Q: What does HSE06 give for Al3PAsSb (P3m1)?
A: The calculated widest band gap in the vicinity of the Fermi level is 1.085 eV and the calculated HOMO-LUMO energy gap ΔEHL is 1.085 eV.

Task: estimate the r2SCAN+rVV10 result for a-Te-Ge (14 at.% Ge, balance Te) (remark: a learned potential made the glass).
Answer: material density 5.53 g/cc

Q: What does r2SCAN give for HoAu3 (Pmmn)?
A: The PDOS(EF) of holmium 5d orbitals per eV per atom of Ho is 0.55 and the PDOS(EF) of gold 5d orbitals per eV per atom of Au is 0.055.

Q: What does DD-RSH-CAM give for a V_C center in cubic diamond (carbon)?
A: The transition level ε(+2/+1) measured from the VBM is 0.55 eV, the transition level ε(+2/+1) measured down from the CBM is 5.02 eV, the transition level ε(+1/0) measured from the VBM is 1.14 eV, the donor ionization energy (+1/0) is 4.44 eV, the acceptor ionization energy (0/-1) is 2.23 eV and the transition level ε(0/-1) measured down from the CBM is 3.34 eV.

Task: estimate the PET-OMAD-S (machine-learned potential) result for Ga2Al2B3As7 (I-4m2).
Answer: elastic tensor component C44 62.61 GPa, Poisson's ratio (Hill) 0.254, empirical Vickers hardness estimate 7.781 GPa, speed of sound (longitudinal, polycrystalline) 5.705 km s⁻¹, aggregate shear-wave velocity VS 3.278 km s⁻¹ and elastic-constant Debye temperature TD 409.4 K

Task: estimate the r2SCAN with HSE06 band edges result for Si on Zn's site in petedunnite (CaZnSi2O6) (C2/c) (in the growth that favours it most) (remark: further charges may be stable).
Answer: energy of formation for net charge +2 with the electron chemical potential at the VBM -4.81 eV, energy of formation for net charge +1 with the electron chemical potential at the VBM 0.51 eV and energy of formation for net charge 0 with the electron chemical potential at the VBM 5.27 eV

Q: What does r2SCAN+rVV10 give for K2AgBr4 (P4/mmm)?
A: The conduction-band density-of-states effective mass is 7.0 m_0, the Nc at 300 K is 4.7e+20 cm⁻³, the gap to the next-higher conduction band in the same spin channel is 3.05 eV, the hole effective mass mh* is 1.7 m_0, the valence-band density-of-states effective mass is 5.6 m_0 and the effective density of states for holes at T = 300 K is 3.3e+20 cm⁻³.

Task: estimate the r2SCAN+U result for AgFeF5 (C2/c) (300 K).
Answer: 50% thermal conductivity accumulation frequency 74 cm^-1 and 90% thermal conductivity accumulation frequency 341 cm^-1